Calculated properties

| Formula | Symmetry | Functional | Remark | Result |
|---|---|---|---|---|
| Ir2PtZn4 | Cmmm | r2SCAN+SOC | - | unit-cell volume (14 atoms) 210.0 Å³ |
| SrSn3Se4 | Cmmm | r²SCAN | - | unit-cell volume 454.9 Å³; number of formula units Z 2; volume per atom 28.43 Å³ |
| MnPSe | Pmn21 | r2SCAN+rVV10 | - | unit-cell volume 86.14 Å³; number of formula units Z 2 |
| Cs4BiVCl12 | R-3m | MACE-MPA-0 (machine-learned potential) | - | unit-cell volume (hexagonal axes) 1949 Å³; number of atoms in the cell 54 |
| PtSnS4 | C2/m | r2SCAN+D3(BJ) | - | unit-cell volume 249.8 Å³; number of formula units Z 2 |
| Sc4NiCu3 | P4/mmm | GGA-PBEsol | - | unit-cell volume 129.5 Å³; number of formula units Z 1 |
| B2NAs | P-6m2 | GFN1-xTB (tight binding) | doubtful: it relaxed to a cell whose proportions differ from the given one's by over 8% | unit-cell volume (4 atoms) 54.99 Å³ |
| Y3Co4Ge13 | Pm-3n | r²SCAN | - | unit-cell volume (40 atoms) 664.8 Å³; volume per atom 16.62 Å³ |
| Au2Ag3In2 | C2/m | PET-MAD-S 1.6 (machine-learned potential) | - | unit-cell volume (Z = 2) 263.7 Å³ |
| Ta15C13 | Immm | GGA-PBEsol | - | unit-cell volume 647.4 Å³; number of atoms in the cell 56 |
| Tl2MnSnCl6 | R-3 | HSE | not the ground state | unit-cell volume (hexagonal axes) 879.7 Å³; number of atoms in the cell 30 |
| SrZnSi | P63/mmc | HSE | - | unit-cell volume 144.7 Å³; number of atoms in the cell 6; volume per atom 24.11 Å³ |
| InAlS2 | R-3m | SevenNet-0 (machine-learned potential) | - | unit-cell volume (hexagonal axes) 249.0 Å³; number of formula units Z 3; volume per atom 20.75 Å³ |
| Li4PbSiP4 | Amm2 | SevenNet-l3i5 (machine-learned potential) | doubtful: it relaxed to a cell whose proportions differ from the given one's by over 8% | unit-cell volume (Z = 2) 394.7 Å³ |
| CoAg5 | Cmmm | SevenNet-l3i5 (machine-learned potential) | not the ground state | unit-cell volume 203.7 Å³; number of atoms in the cell 12; volume per atom 16.98 Å³ |
| BaCa2MoN4 | Pbca | r²SCAN | - | unit-cell volume (Z = 8) 1108 Å³; volume per atom 17.32 Å³ |
| Ba5In4Te4S7 | Imm2 | optB86b-vdW | - | unit-cell volume (40 atoms) 1256 Å³; volume per atom 31.41 Å³ |
| Zr2Cd | I4/mmm | r²SCAN | - | unit-cell volume 133.5 Å³; number of formula units Z 2 |
| ThRu2 | Fd-3m | r²SCAN | - | unit-cell volume (Z = 8) 445.7 Å³ |
| Pd2AuIn4 | C2/m | SevenNet-l3i5 (machine-learned potential) | - | unit-cell volume 314.9 Å³; number of formula units Z 2; volume per atom 22.49 Å³ |
| Sn4GeSeTe4 | R3m | PW91 | - | unit-cell volume (hexagonal axes) 945.0 Å³; number of formula units Z 3 |
| RhAg7 | Fm-3m | GGA-PBEsol | - | unit-cell volume (32 atoms) 517.8 Å³; volume per atom 16.18 Å³ |
| HfTaO4 | R-3m | PET-MAD-S 1.6 (machine-learned potential) | - | unit-cell volume (hexagonal axes) 188.6 Å³; number of formula units Z 3; volume per atom 10.48 Å³ |
| Tc7CN2 | P-6m2 | r²SCAN | - | unit-cell volume 114.9 Å³; number of atoms in the cell 10 |